First-principles data

PBE run on Ag2CuSn (P-6m2) finished: conventional cell volume = 75.49 Å³, number of atoms in the cell = 4
PET-OMAD-S (machine-learned potential) run on TaMo (P4/nmm) finished: volume of the unit cell = 65.60 Å³, number of atoms in the cell = 4
TM run on Pt2CdGa2 (P-3m1) (remark: doubtful: the cell isn't fully relaxed) finished: volume of the unit cell = 87.07 Å³, number of atoms in the cell = 5
MACE-MPA-0 (machine-learned potential) run on Fe3Co2Pd (Cmmm) (remark: doubtful: it relaxed to a cell whose proportions differ from the given one's by over 8%) finished: unit cell volume = 150.0 Å³, number of formula units Z = 2
r2SCANh run on SmBiW2O9 (Pnma) finished: unit cell volume = 732.2 Å³, number of atoms in the cell = 52, volume per atom = 14.08 Å³
optB86b-vdW run on GeTe (P3m1) finished: volume of the unit cell = 60.51 Å³, number of atoms in the cell = 2, volume per atom = 30.25 Å³
PET-MAD-S 1.6 (machine-learned potential) run on A15 Nb3Ge (Pm-3n) finished: unit cell volume (Z = 2) = 137.7 Å³
PBE run on cubic CsSnCl3 (Pm-3m) finished: volume of the conventional unit cell (5 atoms) = 178.5 Å³
r2SCAN+D4 run on hexagonal Mn5Si3 (P63/mcm) finished: volume of the unit cell (Z = 2) = 200.2 Å³, volume per atom = 12.51 Å³
PBEsol run on NaSbN2 (R-3m) finished: volume of the conventional unit cell (hexagonal axes, Z = 3) = 150.9 Å³
r2SCAN+rVV10 run on RuVO5 (C2/c) finished: conventional cell volume = 385.6 Å³, number of atoms in the cell = 28
r2SCAN+rVV10 run on Si2(CN2)N2 (Aea2) finished: volume of the unit cell (Z = 4) = 366.2 Å³
r2SCAN run on YAl2Si2 (C2/m) finished: volume of the conventional unit cell = 179.3 Å³, number of atoms in the cell = 10, volume per atom = 17.93 Å³
revPBE+D3 run on danburite (CaSi2B2O8) finished: unit cell volume = 549.1 Å³, number of atoms in the cell = 52, volume per atom = 10.56 Å³
PBE+D3(BJ) run on ordered In0.75Ga0.25Se (P3m1) finished: cell volume V (8 atoms) = 224.1 Å³, volume per atom = 28.02 Å³
PBE run on GaBP2 (R3m) finished: volume of the unit cell (hexagonal axes, 24 atoms) = 385.8 Å³
PBEsol run on Ru8Si (I4/mmm) finished: unit cell volume = 239.6 Å³, number of atoms in the cell = 18
r2SCAN+U run on CoPtNpO6 (P-31c) finished: cell volume = 212.9 Å³, number of formula units Z = 2
r2SCAN+rVV10 run on Li2CuCl4 (C2/m) finished: cell volume V = 259.6 Å³, number of formula units Z = 2
PBE run on beta-Sn3N4 (P63/m) finished: cell volume V (Z = 2) = 243.9 Å³
r2SCAN run on ScInSb2O8 (C2/c) finished: unit cell volume = 570.2 Å³, number of atoms in the cell = 48, volume per atom = 11.88 Å³
HSE06 run on Sc3BC3 (P4/mmm) finished: unit cell volume = 86.31 Å³, number of atoms in the cell = 7
r2SCAN run on Nb2Mn3Pt4 (C2/m) finished: cell volume = 276.3 Å³, number of formula units Z = 2
LDA run on ordered CuIn0.5Ga0.5Se2 (I-4) finished: volume of the conventional unit cell (16 atoms) = 367.8 Å³
r2SCAN run on Mo2AlC MAX phase (P63/mmc) finished: unit-cell volume (Z = 2) = 105.6 Å³
r2SCAN+SOC run on Hf3NbGa2N2 (P3m1) finished: volume of the conventional unit cell = 120.3 Å³, number of atoms in the cell = 8
SOGGA run on LaAgMgCd4 (P4/mmm) finished: unit cell volume (Z = 1) = 167.5 Å³
r2SCAN run on YHf4N5 (I4/m) finished: volume of the unit cell (20 atoms) = 241.4 Å³, volume per atom = 12.07 Å³
EAM (force field) run on AgCuAl (R3m) finished: volume of the conventional unit cell (hexagonal axes, Z = 3) = 137.8 Å³, volume per atom = 15.31 Å³
PBEsol run on Ca2ZnH6 (I4/mmm) finished: volume of the conventional unit cell = 174.2 Å³, number of atoms in the cell = 18, volume per atom = 9.680 Å³
r2SCAN+U run on NiMnFeO4 (Imma) finished: unit cell volume = 292.3 Å³, number of atoms in the cell = 28, volume per atom = 10.44 Å³
r2SCAN run on PbSiAs2 (I-42d) finished: conventional cell volume = 403.2 Å³, number of atoms in the cell = 16